According to r2SCAN shifted to the HSE06 gap, tetragonal TmPaN2Se [No. 107] has a no(589 nm) of 3.31 and a refractive index nc at 589 nm of 2.91.
According to r2SCAN shifted to the HSE06 gap, tetragonal BiAlO3 [No. 140] has a no(589 nm) of 2.63 and a refractive index nc at 589 nm of 2.61.